r²SCAN predicts that LaYAl2O6 [Pbcm] has a weighted surface energy γ̄ (Wulff shape) of 1.58 J m⁻², a percentage area of the main crystallographic form in the equilibrium habit of 36 %, a flatness of the minimum-surface-energy crystal shape of 1, an elongation of the equilibrium morphology of 1.01, a Wulff shape sphericity Ψ of 0.95 and a formation energy of a 5 nm nanoparticle of -3.472 eV per atom. r²SCAN predicts that LaV3O9 [P21/m] has a weighted surface energy γ̄ (Wulff shape) of 0.48 J m⁻², a percentage area of the main crystallographic form in the equilibrium habit of 32 %, a flatness of the minimum-surface-energy crystal shape of 1.4, an elongation of the equilibrium morphology of 1.03, a Wulff shape sphericity Ψ of 0.89 and a formation energy of a 5 nm nanoparticle of -2.782 eV per atom. r²SCAN gives Sr2Y2Cu5Al [R3m] a weighted surface energy γ̄ (Wulff shape) of 0.62 J m⁻², a percentage area of the main crystallographic form in the equilibrium habit of 58 %, a flatness of the minimum-surface-energy crystal shape of 2.82, an elongation of the equilibrium morphology of 1, a Wulff shape sphericity Ψ of 0.77 and a formation energy of a 5 nm nanoparticle of -0.081 eV per atom.